## monoclinic La3CuO6 (P2/m, No. 10), (110) slab, top layer O, then O and LaO, from the bulk band edges
HSE06 hybrid DFT results
surface ionization energy: 6.3 eV

## monoclinic C7H5ONS (P2_1, No. 4)
r2SCAN+rVV10 results
bulk modulus: 12 GPa

## tetragonal CrAu4 (I4/m, No. 87), magnetic ordering: UUD
LDA (VWN) results
calculated band gap: 0.0 eV

## tetragonal BaB2C2 (I4/mcm, No. 140)
DFT (PBEsol) results
remark: without LO-TO splitting
highest zone-center phonon frequency: 1228 cm-1

## rhombohedral Nb6InGa (R-3, No. 148)
r2SCAN meta-GGA results
field gradient Vzz (Nb): 10.5 ×10²¹ V/m²
field gradient's asymmetry (Nb): 0.17
quadrupole coupling size (Nb): 81.2 MHz
highest NQR line (Nb): 13.5 MHz
field gradient Vzz (In): 0.30 ×10²¹ V/m²
field gradient's asymmetry (In): 0.00

## monoclinic LiBaUN3 (P2_1/m, No. 11)
r2SCAN + SOC results
r2SCAN gap with the coupling: 0.99 eV

## FrPu2Cl7 (Cmmm)
r2SCAN+U results
sizes of spin moments (with spin-orbit coupling, Pu): 4.55 μB

## RbNiCr2O8 (P-3)
r2SCAN+U results
electron density of states mass: 9.9 m_e
effective density of conduction states at 300 K: 7.8e+20 per cm³
distance to the next conduction band of its spin: 1.89 eV
distance to the conduction bottom of the other spin: 1.37 eV
hole mass: 3.3 m_e
hole density of states mass: 4.5 m_e

## monoclinic Ba2Ta2O7 (C2/m, No. 12), (110) slab, t_film = 18.6 Å
HSE06 hybrid DFT results
surface electron affinity: 1.7 eV

## rhombohedral magnesium orthotellurate (Mg3TeO6) (R-3, No. 148), nitrogen on the oxygen site, 18f (0.03, 0.19, 0.88)
r2SCAN with HSE06 band edges results
zero phonon line (hole capture at charge -1): 2.75 eV
relaxation energy (hole capture at charge -1): 1.15 eV
mean phonon energy (hole capture at charge -1): 61 meV
lower bound on the Huang Rhys factor (hole capture at charge -1): 18.8
classical barrier to nonradiative capture (hole capture at charge -1): 0.55 eV
emission peak if radiative (hole capture at charge -1): 1.60 eV

## GaAl53N54 (R3)
r2SCAN meta-GGA results
volume: 10 Å³/atom

## tetragonal SnGeSi2 (I-42d, No. 122)
HSE06 + SOC results
undoped Seebeck coefficient (a, 600 K): -188 μV/K
undoped Seebeck coefficient (a, 900 K): -131 μV/K
undoped Seebeck coefficient (c, 600 K): 147 μV/K
undoped Seebeck coefficient (c, 900 K): 44 μV/K

## triclinic Bi3GeVMoO12 (P1, No. 1), (10-1) slab
r2SCAN meta-GGA results
surface energy: 0.6 J/m2

## rhombohedral Y2Ni3Rh (R-3m, No. 166)
r2SCAN meta-GGA results
electrons per atom (filled shells, Y 4d): 2.2
band centre from the Fermi level (filled shells, Y 4d): -2.55 eV
electrons per atom (filled shells, Ni 3d): 8.8
band centre from the Fermi level (filled shells, Ni 3d): -1.78 eV
electrons per atom (filled shells, Rh 4d): 8.4
band centre from the Fermi level (filled shells, Rh 4d): -2.72 eV

## monoclinic SrLaZnRuO6 (P2_1, No. 4), (10-2) slab
r2SCAN meta-GGA results
surface energy: 1.2 J/m2

## PtTeS/BiOI van der Waals heterostructure
r2SCAN+rVV10 with HSE06 band edges results
electron barrier from the lower sheet into the upper: -0.400 eV

## tetragonal Sn5As4P (I4/mmm, No. 139)
r2SCAN meta-GGA results
absorption of a small sphere in water (400 to 700 nm): 7.0 μm²/μm³
absorption of a small sphere in water (700 to 1350 nm): 4.6 μm²/μm³

## tetragonal Fe4Rh5Au (P4/mmm, No. 123)
r2SCAN meta-GGA results
states at the Fermi level per eV per atom of its element (Fe 3d): 0.58
states at the Fermi level per eV per atom of its element (Rh 4d): 0.27
states at the Fermi level per eV per atom of its element (Au 5d): 0.16

## CsAgUTe3 (Cmcm)
r2SCAN+rVV10 results
energy above hull: 0.0 meV/atom
cohesive energy: 3.89 eV/atom
density: 6.68 g/cm³
formation energy with spin-orbit coupling: -0.979 eV/atom

## monoclinic Be2GeSiP4 (Pc, No. 7)
r2SCAN meta-GGA results
calculated least direct gap: 1.48 eV

## monoclinic Na4CuPd3O8 (C2/m, No. 12)
r2SCAN+U results
mean Bader basin volume (Na): 7.9 Å³
mean Bader basin volume (Cu): 11.6 Å³
mean Bader basin volume (Pd): 12.9 Å³
mean Bader basin volume (O): 12.7 Å³

## monoclinic Cu2B2SeS3 (C2, No. 5), (210) slab
r2SCAN+rVV10 results
surface energy: 0.6 J/m2

## rhombohedral tricalcium silicate, lithium on the calcium site, 9b position, fractional coordinates 0.18, 0.82, 0.55
DD-RSH-CAM results
remark: further charges may be stable; The perfect crystal gains by a distortion that a defect or a carrier set off in another calculation, so it is probably unstable at 0 K, and these numbers are for the undistorted form
transition level above valence band (0/-1): 2.27 eV
transition level below conduction band (0/-1): 4.40 eV

## Ga7AlAs8 (F-43m)
r2SCAN+rVV10 results
calculated band gap: 1.1 eV

## tetragonal Sc2MnNi9 (P4/mmm, No. 123)
r2SCAN meta-GGA results
net magnetic moment: 0.6 μB/atom

## monoclinic thorium triselenide (ThSe3) (P2_1/m, No. 11)
r2SCAN+rVV10 results
vibrational free energy (50 K): 23 meV/atom
vibrational free energy (100 K): 17 meV/atom
vibrational free energy (200 K): -9 meV/atom
vibrational free energy (298 K): -46 meV/atom
vibrational free energy (600 K): -203 meV/atom
vibrational free energy (1000 K): -471 meV/atom

## TaV3Mo6 (P-1)
r2SCAN meta-GGA results
resistivity times mean free path along worst axis: 11.3 ×10⁻¹⁶ Ω m²

## tetragonal Li2BaSnO4 (I-42m, No. 121)
r2SCAN meta-GGA results
remark: doubtful
hole mass (harmonic mean over directions): 1.568 m_e

## hexagonal Y2AuCuSi2 (P-6m2, No. 187), zinc on the copper site, 1 out of 4
r2SCAN meta-GGA results
lattice constant a: 4.167 Å
lattice constant c: 7.950 Å
mean distance from the doped site to its 3 nearest neighbours: 2.444 Å
change in volume per atom: 0.768 %

## MgAl2TeO6 (C2/c)
r2SCAN meta-GGA results
field gradient Vzz (Mg): 1.42 ×10²¹ V/m²
field gradient's asymmetry (Mg): 0.58
quadrupole coupling size (Mg): 6.84 MHz
highest NQR line (Mg): 1.94 MHz
field gradient Vzz (Al): 1.79 ×10²¹ V/m²
field gradient's asymmetry (Al): 0.95

## orthorhombic PbHg3STe3 (Pmm2, No. 25)
r2SCAN meta-GGA results
calculated band gap: 0.7 eV

## hexagonal Y4Be4Al3Si (P-6m2, No. 187), (20-21) slab
r2SCAN meta-GGA results
surface energy: 1.4 J/m2